At the HSE06 hybrid DFT level, SrLa4 (space group I4/mmm) shows a calculated band gap of 0.00 eV.
At the r2SCAN meta-GGA level, V$_{5}$CrGa$_{2}$ (space group I4/mmm, No. 139) shows a g(E$_{F}$) of 0.57 per eV per atom.